Task: estimate the DFT-r2SCAN result for ZnSbAsO$_6$ (P4$_2$nm).
Answer: unit-cell volume (Z = 2) 187.0 Å³

Q: What does SevenNet-0 (machine-learned potential) give for CsNaO$_2$Cl (Cm) (remark: doubtful: it relaxed to a cell whose proportions differ from the given one's by over 8%)?
A: The volume of the unit cell is 237.8 Å³ and the number of formula units Z is 2.

Task: estimate the DFT-r2SCAN result for CuSn (I4/mmm).
Answer: cell volume (Z = 4) 153.7 Å³

Task: estimate the DFT-PBEsol result for LaCu2Ge2 (I4/mmm).
Answer: conventional cell volume (Z = 2) 176.0 Å³

Task: estimate the r²SCAN+rVV10 result for hexagonal MnNiGe (P6$_3$/mmc).
Answer: unit cell volume 77.04 Å³ and number of formula units Z 2

Task: estimate the rVV10 result for Mg$_2$Ga$_2$S$_2$Se$_3$ (P$\bar{3}$m1).
Answer: cell volume V (Z = 1) 206.4 Å³

Task: estimate the DFT-r2SCAN result for BaAg2Se2 (P-3m1).
Answer: unit cell volume 133.7 Å³ and number of formula units Z 1

Q: What does DFT-r2SCAN give for BaSn4O2(BO3)2 (C2/c)?
A: The volume of the conventional unit cell is 1113 Å³, the number of atoms in the cell is 60 and the volume per atom is 18.55 Å³.